Simulation summary

SevenNet-0 (machine-learned potential) predicts that Ta3Fe3Ni3Al2Ga (space group Imm2, #44) has an atomic volume of 13.2 Å^3/atom.
DFT (r2SCAN) predicts that CsTl2NbF8 (space group P2/m, #10) has an atomic volume of 22.6 Å^3/atom.
DFT (PBEsol) predicts that ordered Li0.5Na0.5GaS2 (space group I-4, #82) (remark: doubtful: two programs disagree under PBEsol) has an atomic volume of 21.4 Å^3/atom.
r2SCAN+rVV10 predicts that C10H10N4O2 (space group C2/c, #15) has an atomic volume of 8.8 Å^3/atom.